DFT results

Formula & Symmetry & Theory & Reflectance (λ = 450 nm) [%] & Reflectance (λ = 550 nm) [%] & Reflectance (λ = 633 nm) [%] & Reflectance (λ = 650 nm) [%] \\
\hline
Cu3PO4 & P-43m & r²SCAN & 14 & 15 & 14 & 14 \\
orthorhombic Sc$_3$ZrNi$_2$ & Pmc2$_1$, No. 26 & r²SCAN & 45 & 50 & 50 & 51 \\
cubic ScPdAuGa & F-43m, No. 216 & r²SCAN & 32 & 49 & 67 & 68 \\
hexagonal ScAg$_2$Ga & P6$_3$/mmc, No. 194 & r²SCAN & 52 & 51 & 50 & 50 \\